Computed values

Task: estimate the DFT-r2SCAN result for Cr1 Ge3 Nd1 [#194].
Answer: unscreened plasma energy of free electrons 2.18 eV, least unscreened plasma energy over polarisations 1.36 eV, lowest plasmon 16.00 eV, sunlight absorbed by an opaque piece 46 %, daylight through a 10 nm film 15 % and width of hyperbolic range 0.00 eV

Task: estimate the r²SCAN+U result for Ca2 Mn1 O8 Ta2 [#15].
Answer: vibrational free energy (50 K) 64 meV/atom, vibrational free energy (100 K) 62 meV/atom, vibrational free energy (200 K) 52 meV/atom, vibrational free energy (298 K) 34 meV/atom, vibrational free energy (600 K) -57 meV/atom and vibrational free energy (1000 K) -233 meV/atom

Task: estimate the DFT-HSE06 result for F1 Sb1 Se2 Sr1 [#129].
Answer: calculated band gap 0.16 eV

Q: What does r²SCAN+rVV10 give for niobium oxytrifluoride [#39] (remark: without LO-TO splitting)?
A: The top optical phonon is 960 cm-1.

Task: estimate the r²SCAN+rVV10 result for the (011) surface plane of As1 Cd1 P1 Sn1 [#24].
Answer: surface energy 0.81 J/m2

Q: What does DFT-r2SCAN give for Co3 Ni1 Zr2 [#166]?
A: The quadrupole coupling size (Co) is 19.0 MHz, the highest NQR line (Co) is 3.82 MHz, the field gradient Vzz (Ni) is -4.05 ×10²¹ V/m², the field gradient's asymmetry (Ni) is 0.00, the quadrupole coupling size (Ni) is 15.9 MHz and the highest NQR line (Ni) is 7.94 MHz.

Task: estimate the r²SCAN shifted to the HSE06 gap result for ramsdellite titanium dioxide [#62].
Answer: onset of direct absorption at 1 per μm 4.28 eV, calculated onset above band gap 0.14 eV, onset of direct absorption at 10 per μm 4.55 eV, direct absorption at 589 nm 0.00 per μm and efficiency of an ideal solar cell 0.5 μm thick by direct absorption 0.0 %

Task: estimate the DFT-r2SCAN result for Sr4Mg3F14 [P-62m].
Answer: energy above hull 25 meV/atom, cohesive energy 5.21 eV/atom and density 4.14 g/cm³